Computed values

crystal & symmetry & functional & largest spin moment within a sphere [μB] \\
\hline
CoGa₄Ti₅ & P4/mmm, No. 123 & r2SCAN meta-GGA & 1.18 \\